First-principles data

Q: What does r2SCAN+U give for Ti6O11 (C2/m)?
A: The density is 3.75 g/cm^3 and the DOS at the Fermi level is 0.091 per eV per atom.

Task: estimate the r2SCAN+rVV10 result for As2SeS (P1).
Answer: density 4.23 g/cm^3, energy relative to the most stable decomposition products 54 meV/atom and cohesive energy 3.06 eV per atom